Calculated properties

cubic ScIrCoSi (F4̄3m, No. 216); PBEsol+DMFT; electronic heat capacity coefficient γ: 26.284 mJ/(mol K²)